## CoCrSi (210) (No. 62)
RPBE results
E_ads(C) from RPBE: 1.94 eV